First-principles data

BiSe2 (Pa-3) by PBE+D3(BJ) → volume of the unit cell 342.0 Å³, number of formula units Z 4